Simulation summary

r2SCAN+rVV10 run on TaInSe2 in P-6m2 finished: cell volume = 93.86 Å³, number of formula units Z = 1
r²SCAN run on FeAlGe2 in P-3m1 finished: volume of the unit cell = 847.2 Å³, number of atoms in the cell = 48, volume per atom = 17.65 Å³
MACE-MPA-0+D3(BJ) (machine-learned potential) run on Al2Si2O7 in C2/m, monoclinic finished: conventional cell volume = 217.6 Å³, number of atoms in the cell = 22, volume per atom = 9.893 Å³
r²SCAN run on WCoNi2 in Cmcm finished: unit-cell volume = 185.0 Å³, number of formula units Z = 4
r²SCAN run on Er4Cu(C2O4)2(HPO3)4(OH)·7H2O in P1, triclinic finished: conventional cell volume (Z = 1) = 616.8 Å³
MS2 run on TaCl3 in C2/m, monoclinic finished: conventional cell volume = 399.5 Å³, number of formula units Z = 4
GGA-PBEsol run on Ba2IrO6 in Fm-3m, cubic finished: volume of the conventional unit cell = 527.4 Å³, number of atoms in the cell = 36
GGA-PBEsol run on Mg2Cd2Zn2SO5 in C2, monoclinic finished: volume of the conventional unit cell (Z = 2) = 346.7 Å³
MACE-MPA-0 (machine-learned potential) run on MnPdNi10 in C2/m, monoclinic finished: unit cell volume = 276.2 Å³, number of formula units Z = 2, volume per atom = 11.51 Å³
r²SCAN run on Sc2Fe3Sn in P6_3/mmc, hexagonal finished: unit cell volume = 197.9 Å³, number of formula units Z = 2
r²SCAN run on Ge3SSeTe in P3m1, trigonal finished: volume of the conventional unit cell = 145.3 Å³, number of atoms in the cell = 6
r2SCAN0 run on LiMgPO4 in Pnma, orthorhombic finished: unit cell volume = 273.8 Å³, number of formula units Z = 4